first-order quasi-harmonic phonons in HSE06 (with r²SCAN's k-mesh correction) run on rutile germanium(IV) oxide (GeO2) finished: mean linear thermal expansion at 300 K by HSE06 = 5.2 10⁻⁶/K, mean linear thermal expansion from 300 to 1000 K by HSE06 = 6.8 10⁻⁶/K, mean Grüneisen parameter at 300 K by HSE06 = 1.22, thermal pressure coefficient at 300 K by HSE06 = 3.67 MPa/K, Reuss bulk modulus at 300 K by HSE06 = 232.6 GPa, heat capacity at constant pressure at 300 K by HSE06 = 51.0 J/(mol K) [expt.: linear thermal expansion coefficient = 4.51 10⁻⁶/K (tetragonal, 300 K, directional average), Grüneisen parameter = 1.166 (rutile, 293 K, thermal, from Hill average bulk modulus, ultrasonic pulse), bulk modulus = 265 GPa (rutile, single crystal, isothermal, K' assumed 4, diamond anvil cell XRD), heat capacity = 50.4 J/(mol K) (rutile, 293 K)]